DFT results

thiospinel CuTi₂S₄ in Fd3̄m | r2SCAN meta-GGA | magnetic moment on the titanium atom: 0.31 μB